formula	space group	theory	mean interband ε2 from 800 to 2500 nm
V3Mo2Ru	P4/mmm	r²SCAN	47